Simulation summary

Q: What does mBEEF give for LiCaYF6 (P3, trigonal) (remark: doubtful: the cell isn't fully relaxed)?
A: The unit cell volume is 105.4 Å³ and the number of formula units Z is 1.

Q: What does rigid-ion Morse (force field) give for Ba3Zr2TiO9 (P4/mmm, tetragonal)?
A: The unit cell volume (15 atoms) is 212.5 Å³.

Q: What does r2SCAN+rVV10 give for Sr3Pt2Bi3 (Cmcm, orthorhombic)?
A: The unit cell volume (32 atoms) is 902.1 Å³ and the volume per atom is 28.19 Å³.

Q: What does DFT (r2SCAN) give for ZrTa3Pt2Ge4 (P1)?
A: The unit cell volume (10 atoms) is 168.4 Å³.

Q: What does PBE+D3(BJ) give for ordered SiSe0.5S1.5 (Cm, monoclinic)?
A: The unit cell volume is 294.6 Å³, the number of atoms in the cell is 12 and the volume per atom is 24.55 Å³.

Task: estimate the DFT (r2SCAN) result for Bi4O7 (P-1, triclinic).
Answer: unit cell volume (22 atoms) 343.8 Å³

Task: estimate the DFT-LDA result for Sc2Ge2O7 (C2/c).
Answer: unit cell volume 523.5 Å³ and number of atoms in the cell 44

Q: What does DFT (r2SCAN) give for Zr4Cd (I4/mmm, tetragonal)?
A: The unit cell volume (Z = 2) is 226.5 Å³.

Task: estimate the MS1 result for TaRuAl (P-62m, hexagonal).
Answer: unit cell volume 138.4 Å³ and number of atoms in the cell 9

Task: estimate the DFT-LDA result for Ga7Ge9Te8 (R3m, rhombohedral).
Answer: unit cell volume (hexagonal axes) 1910 Å³ and number of formula units Z 3

Q: What does DFT (PBEsol) give for Mn2CoGa (F-43m) (remark: doubtful)?
A: The unit cell volume is 184.0 Å³ and the number of formula units Z is 4.

Q: What does DFT (r2SCAN) give for Co3Sn2 (P4/mmm)?
A: The unit cell volume is 146.0 Å³ and the number of atoms in the cell is 10.

Q: What does r2SCAN+rVV10 give for BiIrO3 (C2/c, monoclinic)?
A: The unit cell volume (Z = 32) is 2186 Å³ and the volume per atom is 13.66 Å³.

Task: estimate the DFT (r2SCAN) result for Y2Zr5Ir3 (Cmc2_1, orthorhombic).
Answer: unit cell volume 876.0 Å³, number of atoms in the cell 40 and volume per atom 21.90 Å³

Task: estimate the DFT (r2SCAN) result for Fe5Zn3 (Cmmm, orthorhombic).
Answer: unit cell volume (Z = 2) 197.4 Å³

Task: estimate the PET-OMAD-S (machine-learned potential) result for Ba4N2HBr (R-3m, rhombohedral).
Answer: unit cell volume (hexagonal axes) 618.2 Å³ and number of formula units Z 3